DFT results

PBE run on O6Si2Zr in C2, monoclinic finished: calculated smallest direct gap = 5.523 eV